Computed values

compound; method; remark; ΔVt [V]; change in thickness on adding the layer [Å]; (E − E_crystalline oxide) per cation [eV]
amorphous SiO₂/largely crystalline HfO₂ stack with an Sc–Ta oxide layer (50% Sc, 50% Ta) at a total cation areal density of 10.9×10¹⁴ cm⁻²; r²SCAN; "a learned potential made the glass; this method failed its lab check"; -0.111; 4.075; 0.190
amorphous SiO2/largely crystalline HfO2 with an oxide layer of Ge; r²SCAN; a learned potential made the glass; 0.011; 2.735; 0.409
SiO₂/HfO₂ (amorphous, oxide dipole layer with Ti/Ra = 75/25); r²SCAN; a learned potential made the glass; -0.481; 2.78; -0.500
a-SiO₂/largely crystalline HfO₂ stack with a dipole layer of 75% Gd/25% Mg oxide; r²SCAN; a learned potential made the glass; -0.456; 2.349; -0.079
amorphous SiO2/HfO2 with an oxide layer of 75% Ba and 25% W; r²SCAN; a learned potential made the glass; -1.11; 3.43; -1.37
amorphous SiO2/largely crystalline HfO2 with an oxide layer of 75% Ga and 25% Y; r²SCAN; a learned potential made the glass; -0.030; 2.205; 0.161
a-SiO₂/largely crystalline HfO₂ stack with a dipole layer of 75% Zr/25% Gd oxide; r²SCAN; a learned potential made the glass; -0.094; 2.648; 0.219
SiO₂/HfO₂ (amorphous, oxide dipole layer with Sc/Nb = 75/25); r²SCAN; a learned potential made the glass; -0.209; 2.43; 0.171